Crystal & Symmetry & Case & Theory & Share of the lattice thermal conductivity that is tunnelling between modes at 300 K by the Boltzmann equation in a learned potential [%] & Share of the heat-carrying phonons' scattering that is by four-phonon collisions at 300 K by the Boltzmann equation in a learned potential [%] & Free path beyond which half of the heat is carried at 300 K by the Boltzmann equation in a learned potential [nm] \\
\hline
LaAuO3 & Pnma & temperature: 300 & Boltzmann equation in PET-MAD, on a structure that the potential relaxed and DFT didn't & 4 & 4 & 20.3 \\
Zn$_{3}$Y$_{2}$P$_{4}$ & No. 194 & temperature: 300 & Boltzmann equation in PET-MAD, on a structure that the potential relaxed and DFT didn't & 3 & 9 & 36.1 \\
K3RhF6 & R-3 & temperature: 300 & Boltzmann equation in PET-MAD, on a structure that the potential relaxed and DFT didn't & 26 & 17 & 13.9 \\
PtSiS & Pca21 & temperature: 300 & Boltzmann equation in PET-MAD, on a structure that the potential relaxed and DFT didn't & 0.0 & 4 & 184.6 \\
ScBiPbS$_{4}$ & No. 62 & temperature: 300 & Boltzmann equation in PET-OMAD, on a structure that the potential relaxed and DFT didn't & 29 & 12 & 6.7 \\
UIn$_{6}$O$_{12}$ & No. 148 & temperature: 300 & Boltzmann equation in PET-OMat, on a structure that the potential relaxed and DFT didn't & 13 & 4 & 31.5 \\
Zn4PtO5 & P42/mmc & temperature: 300 & Boltzmann equation in PET-MAD, on a structure that the potential relaxed and DFT didn't & 1 & 11 & 59.1 \\
LiCaN & Pnma & temperature: 300 & Boltzmann equation in PET-MAD, on a structure that the potential relaxed and DFT didn't & 4 & 4 & 22.3 \\